compound	symmetry	functional	result
gamma-tin nitride	-	vdW-DF3-opt2	conventional cell volume (Z = 8) 749.8 Å³
GeNiPt3Si3	Pm	PBE	unit cell volume 120.0 Å³; number of atoms in the cell 8
CaO4Y2	Fd-3m	MS0	unit cell volume (Z = 8) 892.1 Å³
NaAsS2	P21/c	PBE	volume of the conventional unit cell (16 atoms) 395.8 Å³
CuMg4O5	I4/m	r2SCAN	conventional cell volume (Z = 2) 185.1 Å³; volume per atom 9.257 Å³
magnesium diboride (MgB2)	Cmmm	PET-OMat-S (machine-learned potential)	unit-cell volume (6 atoms) 57.71 Å³
F6FeGaIn	C2	HSE06	unit cell volume (Z = 2) 303.6 Å³
AlIrMn2	F-43m	r2SCAN	conventional cell volume (Z = 4) 227.8 Å³
BaCu2	P6/mmm	r2SCAN	unit cell volume (Z = 1) 73.62 Å³; volume per atom 24.54 Å³
Cs18Cu5O6Te6	P-1	r2SCAN	unit cell volume 1436 Å³; number of atoms in the cell 35
FIRb	Fmmm	PBEsol	unit cell volume 711.4 Å³; number of atoms in the cell 24
GeSSc2	R-3m	vdW-DF3-opt1	unit cell volume (hexagonal axes) 224.9 Å³; number of atoms in the cell 12; volume per atom 18.75 Å³